Within r2SCAN+U+rVV10, YCrI6 in C2 is found to have an in-plane effective mass of holes of 2.1 m0, a valence-band density-of-states effective mass of 1.2 m0, a N$_V$ (300 K) of 3.5e+19 per cm³, a ΔE to next VB (same spin) of 0.00 eV and an energy separation between the spin-up and spin-down valence-band maxima of 0.07 eV.